Simulation summary

We ran optB86b-vdW on AgYBaTe3 (Cmcm, orthorhombic) and found that its unit cell volume (Z = 4) is 758.2 Å³.